Calculated properties

formula & symmetry & case & method & remark & result \\
\hline
TiPd5Si & P4/mmm & - & r2SCAN meta-GGA & metallic, and in good metals electrons carry most of the heat & electronic thermal conductivity by Wiedemann Franz at 300 K (PBEsol) 29 W/(m K); bulk over shear modulus 2.48; longitudinal sound speed 5.50 km/s; transverse sound speed 2.82 km/s; mean sound speed 3.16 km/s; Debye temperature 382 K; minimum lattice thermal conductivity 1.0 W/(m K) \\
Ti3CrCo4Si4 & #26 & (101) surface & r2SCAN meta-GGA & - & surface energy 2.3 J/m2 \\
KMnCl2F & #123 & - & r2SCAN+U & has imaginary modes; without LO-TO splitting & highest zone-center phonon 449 cm-1 \\
phoenicochroite (Pb2CrO5) & - & - & r2SCAN+SOC & - & valence spin splitting 0.00 meV; valence spin splitting coefficient α 0.00 eV Å; conduction spin splitting 0.00 meV; conduction spin splitting coefficient α 0.00 eV Å \\
Cu2PuCl6 & #14 & - & r2SCAN+U+rVV10 & - & site moments (Cu) -0.05 μB; site moments (Pu) 3.97 μB \\
NbS2Br2 & #2 & holes & r2SCAN+SOC & - & Seebeck coefficient at 600 K (doping 1e+18 per cm³) 738 μV/K; Seebeck coefficient at 600 K (doping 1e+19 per cm³) 540 μV/K; Seebeck coefficient at 600 K (doping 1e+20 per cm³) 341 μV/K; Seebeck coefficient at 600 K (doping 1e+21 per cm³) 141 μV/K \\
Zr3PSe3 & #11 & - & r2SCAN meta-GGA & - & volume 22 Å³/atom \\
MgGeIrO6 & #163 & - & r2SCAN and HSE06 & - & electronic permittivity 7.06; ionic permittivity 11.2; refractive index 2.66; birefringence 0.626; reflectance below the gap 0.205; electronic polarisability 15.3 Å³ per formula unit \\
LuCuAs2 & #129 & - & r2SCAN meta-GGA & - & interband ε2 (3 eV) 13; interband ε2 (5 eV) 8.3 \\
Pd5Au4Ag2 & P-1 & (100) surface, 4.8 Å film & HSEsol & doubtful: it includes the strain energy of another functional's geometry & surface energy 1.7 J/m2 \\
full-Heusler Fe2NbAl & #225 & (100) surface, half a layer of Fe termination above NbAl, from the bulk band edges & HSE06 hybrid DFT & - & surface electron affinity 3.0 eV \\
GdFe6Sn6 & #63 & - & r2SCAN meta-GGA & - & site moments (Gd) -7.24 μB \\
HgZnSe2 & Cm & - & GW (G₀W₀@r2SCAN) & - & calculated band gap 0.9 eV \\
W3O6(P2O7) & #62 & - & r2SCAN+rVV10 & - & magnetic moment 0.0 μB/atom \\
Cs2Li3GaO4 & Ibam & - & r2SCAN meta-GGA & - & rms displacement along one axis at 0 K (Cs) 0.047 Å; rms displacement along one axis at 0 K (Li) 0.081 Å; rms displacement along one axis at 0 K (Ga) 0.039 Å; rms displacement along one axis at 0 K (O) 0.062 Å \\
Hf3TiN4 & #139 & - & HSE12s & - & calculated band gap 0.0 eV \\